Simulation summary

Ba2PdPt3As4 in P-4m2 was studied in r²SCAN, where its absorption of a small sphere in water (400 to 700 nm) equals 24 μm²/μm³ and its absorption of a small sphere in water (700 to 1350 nm) equals 7.2 μm²/μm³. Within r²SCAN, Pd6Au2Si in Amm2 is found to have a mean interband ε2 from 800 to 2500 nm of 40. Within r²SCAN, for the best-conducting or the mean polarisation, CaY5P2S4 in P-3m1 is found to have an energy of the lowest plasmon for the best-conducting or the mean polarisation of 1.94 eV. Within r²SCAN+D3(BJ), InBiSb2S3Te3 in Cm (Cm order with 67% unlike pairs) is found to have a median energy of the optical transitions of 2.315 eV and an energy relative to the Pm order of -3.396 meV/atom.